Q: What does PBEsol against the same structure relaxed again give for NiAs-type MgTe (compare: structure)?
A: The energy in PBEsol above the lower structure in its try's report is -17 meV per atom.

Q: What does PBEsol against the same structure relaxed again give for zinc-blende BN (compare: structure)?
A: The energy in PBEsol above the lower structure in its try's report is -29 meV per atom.